| formula | symmetry | functional | result |
|---|---|---|---|
| PdVTi<sub>2</sub>N | P4/mmm | DFT (r2SCAN) | unit-cell volume (5 atoms) 66.35 Å³ |
| SnGe | R-3m | DFT (PBEsol) | unit-cell volume (hexagonal axes) 361.9 Å³; number of formula units Z 6 |
| PbLa<sub>2</sub>ZnO<sub>6</sub> | R-3 | DFT (PBEsol) | unit-cell volume (hexagonal axes) 407.9 Å³; number of atoms in the cell 30 |
| rock-salt PbSe | Fm-3m | DFT (r2SCAN) | unit-cell volume (Z = 4) 234.9 Å³ |
| HfSi<sub>2</sub> | Immm | DFT (PBE) | unit-cell volume 96.53 Å³; number of formula units Z 2 |
| C<sub>14</sub>H<sub>12</sub>Cl<sub>2</sub>Te<sub>2</sub> | C2/c | r2SCAN+rVV10 | unit-cell volume 1457 Å³; number of formula units Z 4; volume per atom 12.14 Å³ |
| RuIn<sub>3</sub>K<sub>4</sub>O<sub>8</sub> | R-3m | DFT (r2SCAN) | unit-cell volume (hexagonal axes) 675.4 Å³; number of atoms in the cell 48; volume per atom 14.07 Å³ |
| Bi<sub>2</sub>TeO<sub>6</sub> | Aea2 | PET-OMat-S (machine-learned potential) | unit-cell volume (Z = 4) 508.4 Å³ |
| YbNaS<sub>2</sub> | R-3m | vdW-DF2 | unit-cell volume (hexagonal axes) 283.2 Å³; number of formula units Z 3 |
| SnMgLa | Pnma | DFT (r2SCAN) | unit-cell volume (Z = 4) 340.7 Å³ |
| Ni<sub>5</sub>Pt<sub>4</sub>Fe<sub>2</sub>Mn | Pmmm | DFT (PBEsol) | unit-cell volume 149.2 Å³; number of atoms in the cell 12 |
| ThRhSb | Pnma | DFT (r2SCAN) | unit-cell volume (Z = 4) 288.8 Å³ |